With r²SCAN, we obtain for ZrNbCr4 (F-43m) an unscreened Drude plasma frequency ħω_p of 4.39 eV, a lowest-energy plasmon of 10.38 eV, a solar-weighted absorptance of an optically thick sample of 37 %, a luminous transmittance of a 10 nm thick film of 9 % and an interband ε2 averaged over 800–2500 nm of 35.
With r²SCAN, we obtain for Mg3In2Sn3 (Immm) a rigidity modulus of 10.4 GPa, a Young's modulus of 29.1 GPa, a ν of 0.40, a density ρ of 5.68 g/cm³, a bulk modulus of 47.1 GPa and an AU of 1.5.
With GGA-PBEsol, we obtain for PbCd3Se2S2 (C2) a hole effective mass (harmonic mean over directions) of 1.128 mₑ, a GH of 7.07 GPa, an isotropic Young's modulus in the Voigt–Reuss–Hill (VRH) scheme of 19.85 GPa, a maximum zone-centre phonon frequency ω_max of the modelled cell of 284.3 cm-1, an E_mix (ref. PbCd3Se4 and PbCd3S4, both I-42m) of -3.662 meV per atom and a νH of 0.405.
Calculations on AsMg2O7P (Cm, No. 8) with r²SCAN yield a ∂Eg/∂p of 69.5 meV/GPa, a calculated dE_g/d ln V of -7.30 eV, a calculated change in the smallest direct energy gap per unit volumetric strain of -4.67 eV and a bulk modulus of 105 GPa.
With r²SCAN, we obtain for AlAu4LaMg2 (R-3m, No. 166) a formation energy from the elements of -0.65 eV atom⁻¹.
Calculations on Cu4Si (I4/m, No. 87) (+2.25% uniaxial strain along [001]) with optB88-vdW yield a calculated VBM–CBM gap of 0.00 eV.
With r²SCAN, we obtain for MoTiZn4 (F-43m, No. 216) an unscreened Drude plasma frequency ħω_p of 2.64 eV, a lowest-energy plasmon of 15.91 eV, a solar-weighted absorptance of an optically thick sample of 43 %, a luminous transmittance of a 10 nm thick film of 18 % and an interband ε2 averaged over 800–2500 nm of 38.
Calculations on Ru3Ir7 (C2/m) with r²SCAN yield a calculated band gap with SOC of 0.00 eV.